Calculated properties

We ran r2SCAN+U+rVV10 on Ca2Mn2AsBr5 (P-3m1) and found that its highest magnetic moment on any atom is 4.56 μ_B and its magnetic polarization J is 0.00 T. When CoTiO2(OH)3 (P1) (compare: mixture) is calculated with DFT (LDA), the volume V calculated within the local density approximation (LDA) is 8.08 Å^3/atom and the LDA-calculated formation enthalpy ΔH_f at 0 K is -1.899 eV per atom. We ran DFT-PBE on ZnBeS2 (I-42d) and found that its crystal density is 3.37 g/cm3, its decomposition energy ΔE_d (compound minus competing phases) is 15 meV per atom and its cohesive energy is 3.67 eV per atom. We ran DFT-PBEsol on KYS2 (R-3m) (under 4 GPa) and found that its elastic stiffness constant C33 is 98.92 GPa, its elastic stiffness constant C44 is 41.91 GPa, its isotropic Poisson ratio (VRH) is 0.266, its longitudinal sound velocity v_l (polycrystalline) is 5.737 km/s, its isotropic aggregate V_S is 3.242 km/s and its elastic Debye temperature θ_D is 376.3 K. When Ba3CdF8 (Pm-3m) is calculated with DFT (LDA), the static ε_r is 9. When Eu3Ga2As4 (C2/c) is calculated with DFT-PBE, the crystal density is 6.36 g/cm3, the cohesive energy is 3.43 eV per atom and the D(E_F) is 0.18 per eV per atom. Experimentally, it has a density of 6.327 g/cm³ (monoclinic, single crystal, 200 K, calculated from X-ray cell). When Pb6Cu2Sn2Se9 (R-3m) is calculated with DFT-r2SCAN, the net magnetization is 0.0 μB/atom. When CaPdN (P42/mmc) is calculated with PBEsol with the coupling to phonons, the linear specific heat coefficient is 3.22 mJ/(mol K²). When LiAu3S2 (Pccm) is calculated with r2SCAN+rVV10, the volume per atom is 21 Å^3/atom. When V_Cd[0] in CdBeSiSe4 (I-4) (μ_Cd at the Cd-rich limit) is calculated with r2SCAN+rVV10, the E_form is 2.2 eV. We ran r2SCAN on silicon containing 10^20.4 Ga atoms/cm³ and 10^20 Sn atoms/cm³ as grown in a 10^−3 bar hydrogen ambient at 1200 °C (remark: in holes, at the solubility limit) and found that its base-10 logarithm of the doping limit per cm³ is 20.51. We ran DFT-PBE on YScPd (P-62m) and found that its net magnetization is 0.0 μB/atom.